Simulation summary

formula & symmetry & system & functional & result \\
\hline
C16H19FO & P2_1, No. 4 & - & r2SCAN+rVV10 & electrons per atom (filled shells, F 2p) 5.3; band centre from the valence band top (filled shells, F 2p) -4.91 eV \\
RbLi2SbBr6 & R-3, No. 148 & Sn incorporated on the Sb sublattice (Sn_Sb), sublattice concentration 1/4 & HISS & calculated widest gap near the Fermi level 2.036 eV; calculated gap between filled and empty levels 1.007 eV; net spin moment of the cell 1 μB; largest spin moment on one atom 0.292 μB \\